Computed values

Compound & Space group & System & Functional & Calculated width of the largest electronic gap close to E$_{F}$ [eV] & Calculated E$_{LUMO}$ − E$_{HOMO}$ [eV] \\
\hline
Ga$_{3}$InP$_{3}$Sb & Pm & Pb atom occupying an In lattice site (PbIn), sublattice concentration 1/4 & hybrid DFT (HSE06) & 0.418 & 0.000 \\